La3N2Br (space group P63/mmc) was studied in r2SCAN meta-GGA, where its DOS at the Fermi level equals 0.41 per eV per atom.
Within r2SCAN meta-GGA, HfZrAu (space group P4/mmm) is found to have a DOS at the Fermi level of 0.37 per eV per atom.
Within r2SCAN meta-GGA, Zr8Ge2C3N3 (space group P-3m1) is found to have a DOS at the Fermi level of 0.31 per eV per atom.
SrIr2 (space group P6_3/mmc) was studied in r2SCAN meta-GGA, where its DOS at the Fermi level equals 0.74 per eV per atom.
Within r2SCAN meta-GGA, Sc4Zn2Ga5 (space group P2/m) is found to have a DOS at the Fermi level of 0.64 per eV per atom.
Within r2SCAN meta-GGA, In2GaF6 (space group C2/m) is found to have a DOS at the Fermi level of 0.055 per eV per atom.
Within r2SCAN meta-GGA, Mg2In8Sn (space group P4/mmm) is found to have a DOS at the Fermi level of 0.42 per eV per atom.
MgHf3Ru4 (space group P4/mmm) was studied in r2SCAN meta-GGA, where its DOS at the Fermi level equals 0.41 per eV per atom.
Within r2SCAN+rVV10, Ni2SbTe2 (space group P6_3/mmc) is found to have a DOS at the Fermi level of 0.43 per eV per atom.
Pd4Au3Ge (space group I4/mmm) was studied in r2SCAN meta-GGA, where its DOS at the Fermi level equals 0.41 per eV per atom.
Mg14HfAl (space group Amm2) was studied in r2SCAN meta-GGA, where its DOS at the Fermi level equals 0.45 per eV per atom.
Within r2SCAN meta-GGA, Pd4AuB (space group C2/c) is found to have a DOS at the Fermi level of 0.30 per eV per atom.